DFT results

We ran DFT (r2SCAN) on rhombohedral Ga3La4 (R-3, No. 148) and found that its ε2 at 3 eV excluding the intraband (Drude) term is 10 and its ε2 at 5 eV excluding the intraband (Drude) term is 6.6.